First-principles data

| Compound | System | Theory | Remark | Result |
|---|---|---|---|---|
| a-O-La-Hf (18.2 at.% La and 18.2 at.% Hf, balance O) | electrons trapped by the film itself, mean value for the sites sampled | HSE06 | this method missed its lab check; a learned potential made the glass; only 3 of 6 sites gave a value; often inside a band | vertical level above valence band (charge -1 to -2) 5.59 eV; vertical level below conduction band (charge -1 to -2) -0.33 eV |
| a-O-Ti (33.3 at.% Ti, balance O) | native Ti interstitial (Tiᵢ), mean value for the sites sampled | HSE06 | this method missed its lab check; a learned potential made the glass | vertical level above valence band (charge +3 to +4) 1.89 eV; vertical level below conduction band (charge +3 to +4) 2.35 eV |
| a-O-Zr (33.3 at.% Zr, balance O) | Cu at an interstitial site (Cuᵢ), mean value for the sites sampled | HSE06 | this method missed its lab check; a learned potential made the glass; only 1 of 6 sites gave a value | vertical level above valence band (charge +1 to 0) 4.93 eV; vertical level below conduction band (charge +1 to 0) 0.05 eV |
| a-O-Hf (33.3 at.% Hf, balance O) | electrons trapped by the film itself, mean value for the sites sampled | HSE06 | this method missed its lab check; a learned potential made the glass | vertical level above valence band (charge -1 to 0) 3.76 eV; vertical level below conduction band (charge -1 to 0) 1.89 eV; vertical level above valence band (charge -2 to -1) 3.82 eV; vertical level below conduction band (charge -2 to -1) 1.83 eV |
| a-O-La-Al (20 at.% La and 20 at.% Al, balance O) | substitutional F on the O site (FO), mean value for the sites sampled | HSE06 | this method missed its lab check; a learned potential made the glass; only 2 of 6 sites gave a value | vertical level above valence band (charge 0 to +1) 2.90 eV; vertical level below conduction band (charge 0 to +1) 2.35 eV |
| a-O-Al (40 at.% Al, balance O) | substitutional Br on the O site (BrO), mean value for the sites sampled | HSE06 | this method missed its lab check; a learned potential made the glass; only 2 of 6 sites gave a value | vertical level above valence band (charge 0 to +1) 1.86 eV; vertical level below conduction band (charge 0 to +1) 3.54 eV |
| a-O-Si (33.3 at.% Si, balance O) | Si-on-O antisite defect (SiO), mean value for the sites sampled | HSE06 | this method missed its lab check; a learned potential made the glass; HSE06 spreads holes too much in silica | vertical level above valence band (charge +2 to +1) 4.79 eV; vertical level below conduction band (charge +2 to +1) 2.70 eV; vertical level above valence band (charge +1 to +2) 0.90 eV; vertical level below conduction band (charge +1 to +2) 6.59 eV; vertical level above valence band (charge +1 to 0) 5.34 eV; vertical level below conduction band (charge +1 to 0) 2.15 eV |